LiAcMn2H8 in R-3 by r2SCAN → nearest-neighbour bond length d(Mn–H) 1.83 Å, nearest-neighbour bond length d(Li–H) 1.87 Å, nearest-neighbour bond length d(Ac–H) 2.50 Å
Ba2RhNbO6 in P63/mmc by r2SCAN → nearest-neighbour bond length d(Nb–O) 1.94 Å, nearest-neighbour bond length d(Rh–O) 2.03 Å, nearest-neighbour bond length d(Ba–O) 2.79 Å
Sc2Hf3Zn2 in R3m by r2SCAN → nearest-neighbour bond length d(Hf–Zn) 2.76 Å, nearest-neighbour spacing d(Hf–Hf) 2.78 Å, nearest-neighbour bond length d(Sc–Zn) 2.83 Å
Ra3GaO5 in I4/mcm by r2SCAN → nearest-neighbour bond length d(Ga–O) 1.86 Å, nearest-neighbour bond length d(Ra–O) 2.70 Å
rhombohedral CuTi2S4 by r2SCAN → nearest-neighbour bond length d(Cu–S) 2.22 Å, nearest-neighbour bond length d(Ti–S) 2.43 Å
Zr3Pd3Bi4 in I-43d by r2SCAN → nearest-neighbour bond length d(Pd–Bi) 2.73 Å, nearest-neighbour bond length d(Zr–Pd) 2.95 Å
Ba5As2PO in Cmc21 by r2SCAN+rVV10 → nearest-neighbour bond length d(Ba–O) 2.54 Å, nearest-neighbour bond length d(As–P) 3.21 Å, nearest-neighbour bond length d(Ba–P) 3.21 Å, nearest-neighbour bond length d(Ba–As) 3.22 Å
Y2Au15In2 in R-3m by r2SCAN → nearest-neighbour spacing d(Au–Au) 2.70 Å, nearest-neighbour bond length d(Au–In) 2.87 Å, nearest-neighbour bond length d(Y–Au) 3.10 Å
laurite (ruthenium disulfide) by r2SCAN → nearest-neighbour spacing d(S–S) 2.19 Å, nearest-neighbour bond length d(Ru–S) 2.36 Å
HfSbTe4 in C2/m by r2SCAN+rVV10 → nearest-neighbour bond length d(Hf–Te) 2.88 Å, nearest-neighbour bond length d(Sb–Te) 2.99 Å
Y5Te in Cm by r2SCAN → nearest-neighbour bond length d(Y–Te) 3.06 Å, nearest-neighbour spacing d(Y–Y) 3.36 Å
ScCuAgZn in F-43m by r2SCAN → nearest-neighbour bond length d(Cu–Zn) 2.75 Å, nearest-neighbour bond length d(Sc–Ag) 2.75 Å, nearest-neighbour bond length d(Sc–Cu) 2.75 Å